Computed values

Task: estimate the r2SCAN+rVV10 result for Rh₂ZrS₅ (P3, no. 143).
Answer: net magnetic moment 0.00 μB/formula unit

Task: estimate the r2SCAN+rVV10 result for Na2MnTeO6 (P-31c).
Answer: magnetic moment per formula unit 0.00 μB

Q: What does r2SCAN+rVV10 give for RbAu4Te2 (P-3m1)?
A: The net magnetic moment is 0.00 μB per formula unit.

Task: estimate the r2SCAN result for alpha-vanadium pentoxide.
Answer: total magnetic moment 0.00 μB/formula unit